Calculations on Sr14Nb6O29 (P1) with BSE on r²SCAN yield a linear dichroism in O K-edge XAS of 2.40 Mb and an E_CBM − E_peak for the first O K-edge XANES peak (BSE) of 1.7 eV. Calculations on Li5TaO5 (C2/m) with BSE on r²SCAN yield a linear dichroism in O K-edge XAS of 2.89 Mb and an E_CBM − E_peak for the first O K-edge XANES peak (BSE) of 1.9 eV.